vanadium phosphide (VP) (space group No. 109) was studied in PBEsol, where its minimum optical phonon frequency ω_min at the Γ point (imaginary modes negative) equals 233.3 cm⁻¹.